Ba₃In₄Sn₂ in C2/m was studied in DFT-r2SCAN, where its states at the Fermi level per eV per atom of its element (Ba 5d) equals 0.44, its states at the Fermi level per eV per atom of its element (In 5s) equals 0.031, its states at the Fermi level per eV per atom of its element (In 5p) equals 0.29, its states at the Fermi level per eV per atom of its element (Sn 5s) equals 0.015 and its states at the Fermi level per eV per atom of its element (Sn 5p) equals 0.16. TiMoFe₄ in F4̄3m was studied in DFT-r2SCAN, where its states at the Fermi level per eV per atom of its element (Ti 3d) equals 1.00, its states at the Fermi level per eV per atom of its element (Mo 4d) equals 1.94 and its states at the Fermi level per eV per atom of its element (Fe 3d) equals 0.60.